Calculated properties

| Compound | Space group | Theory | Result |
|---|---|---|---|
| K2HI | Pnma, no. 62 | r2SCAN+rVV10 | energy above the ground-state hull 20 meV atom⁻¹; atomization energy per atom 2.39 eV/atom; crystal density 2.67 g/cm^3; formation energy with SOC -0.974 eV/atom |
| Sr2BiCrO6 | C2/m, no. 12 | r2SCAN+U | energy above the ground-state hull 83 meV atom⁻¹; crystal density 6.78 g/cm^3; formation energy with SOC -2.283 eV/atom |